DFT results

YScO<sub>4</sub> in Cm, monoclinic, +1% (001) biaxial strain by PBEsol → energy relative to the unstrained structure 1.649 meV atom⁻¹, mean in-plane stress σ<sub>∥</sub> (positive = tensile) 2.486 GPa
C<sub>15</sub>H<sub>19</sub>NO<sub>2</sub> in P-1, triclinic by r2SCAN+rVV10 → electron density-of-states effective mass 10 m₀, effective density of states in the conduction band at 300 K 8.5e+20 cm⁻³, ΔE to next CB 0.00 eV, valence-band hole effective mass 12 m₀, m<sub>h</sub>* (DOS) 12 m₀, N<sub>V</sub> (300 K) 1e+21 cm⁻³
As<sub>5</sub>P, isolated sheet, +0.75% in-plane biaxial strain by LDA (remark: doubtful) → ionization potential 4.33 eV
ErCuPb in P6<sub>3</sub>mc, hexagonal by HSE06 → S (undoped, τ ∝ 1/DOS, 300 K) 5 μV/K, S (undoped, τ ∝ 1/DOS, 600 K) 13 μV/K, S (undoped, τ ∝ 1/DOS, 900 K) 18 μV/K